When Y3In3USe8 (R-3m) is calculated with r2SCAN+rVV10, the basal-plane hole effective mass is 0.54 m_0 and the effective hole mass along the crystallographic c axis is 0.19 m_0.
We ran r2SCAN+rVV10 on Sn6Te5S (C2/m) and found that its B/G is 1.60, its longitudinal wave speed cL is 3.73 km/s, its shear-wave speed cs is 2.18 km/s, its vm is 2.41 km/s, its Debye temp. is 230 K and its theoretical minimum κL is 0.46 W m⁻¹ K⁻¹.
When SrLa4Zn5 (P4/mmm) is calculated with DFT-r2SCAN, the Drude plasma frequency is 3.54 eV, the Fermi velocity vF (rms) is 4.10 ×10⁵ m/s, the ρ0 × λ is 18.6 ×10⁻¹⁶ Ω m², the ħω_p,min is 2.94 eV, the highest plasma frequency ωp in any direction is 3.81 eV and the resistivity–mean free path product along the best axis is 15.9 ×10⁻¹⁶ Ω m².
We ran r2SCAN+rVV10 on NiMn2Te2 (Ibam) and found that its size of the spin moment per manganese atom with spin-orbit interaction included is 4.20 Bohr magnetons.
When NiAs-type TiSe (at a pressure of 3 GPa) is calculated with DFT-PBEsol, the mean density of states in a window of roughly ±0.2 eV centred on EF is 0.527 states/eV per atom and the average Fermi velocity is 2.540 10⁵ m/s.
We ran r2SCAN + spin-orbit coupling on holes in AgAuGa2Te4 (I-4) (remark: The undoped crystal's own electrons and holes change the coefficient by 10 μV/K or more up to 10¹⁸ per cm³ at 300 K, up to 10¹⁹ at 600 K and up to 10¹⁹ at 900 K, and the second set's often at heavier doping and lower temperature too. Those values, of which some even have their sign reversed, hang on the gap, and on giving electrons and holes the same relaxation time. r2SCAN usually makes a gap too narrow. HSE06 gives these bands a gap of 0.58 eV) and found that its Seebeck coefficient S at T = 900 K and doping concentration 1e+18 cm⁻³ is -69 μV/K, its Seebeck coefficient S at T = 900 K and doping concentration 1e+19 cm⁻³ is 162 μV/K, its Seebeck coefficient S at T = 900 K and doping concentration 1e+20 cm⁻³ is 209 μV/K and its Seebeck coefficient S at T = 900 K and doping concentration 1e+21 cm⁻³ is 92 μV/K.
We ran r2SCAN+rVV10 on BiGeTe3 (P-31m) and found that its ω_max is 289 cm-1, its average phonon frequency is 107 cm-1, its Debye temperature from the first moment of the phonon density of states is 205 K, its largest gap in the vibrational density of states (VDOS) is 56 cm-1, its vibrational energy at 0 K is 19.9 meV/atom and its mass-specific isochoric heat capacity at 298 K is 0.182 J/g·K.
We ran r2SCAN+U on ZnVSF5 (P-1) and found that its second-order elastic constant C44 is 3.4 GPa, its second-order elastic constant C55 is 11.4 GPa, its second-order elastic constant C66 is 26.4 GPa, its second-order elastic constant C14 is -2.9 GPa, its second-order elastic constant C15 is -6.1 GPa and its second-order elastic constant C16 is 5.8 GPa.